Computed values

[r2SCAN] tetragonal MoCo₃Si₂ in No. 123, on the lattice of MoRu3Si2: elastic constant C13 = 71.92 GPa, elastic constant C33 = 186.6 GPa, elastic constant C44 = 43.38 GPa, largest spin moment on one atom = 1.092 μB, Poisson's ratio (Hill average) = 0.299, longitudinal speed of sound in a polycrystal = 4.950 km/s
[PBEsol] tetragonal MgY₂Li in No. 99: elastic constant C13 = 29.38 GPa, elastic constant C33 = 48.94 GPa, elastic constant C44 = 19.29 GPa, Drude plasma energy (mean over directions) = 3.142 eV, Drude plasma energy (in the basal plane) = 3.339 eV, Drude plasma energy (along c) = 2.705 eV
[PBEsol] Na4BaP2 in R-3m: elastic constant C13 = 15.07 GPa, elastic constant C33 = 48.41 GPa, elastic constant C44 = 17.10 GPa, Poisson's ratio (Hill average) = 0.244, longitudinal speed of sound in a polycrystal = 4.507 km/s, transverse speed of sound in a polycrystal = 2.621 km/s
[PBEsol] tetragonal ScAuAg₂ in No. 99: elastic constant C13 = 97.88 GPa, elastic constant C33 = 147.4 GPa, elastic constant C44 = 55.02 GPa, Drude plasma energy (mean over directions) = 5.022 eV, Drude plasma energy (in the basal plane) = 4.595 eV, Drude plasma energy (along c) = 5.784 eV
[PBEsol] tetragonal Ga₂AlBAs₄ in No. 111: elastic constant C13 = 57.57 GPa, elastic constant C33 = 123.9 GPa, elastic constant C44 = 63.47 GPa, Poisson's ratio (Hill average) = 0.243, Vickers hardness (empirical estimate) = 7.682 GPa, longitudinal speed of sound in a polycrystal = 5.534 km/s
[r2SCAN] rhombohedral CdPbF₆ in No. 148 (remark: doubtful: the cell is unstable against strain in DFT): elastic constant C13 = 40.81 GPa, elastic constant C33 = 122.9 GPa
[SOGGA11] tetragonal Cu₂Al in No. 139: elastic constant C13 = 108.2 GPa, elastic constant C33 = 176.0 GPa, elastic constant C44 = 86.82 GPa, Poisson's ratio (Hill average) = 0.388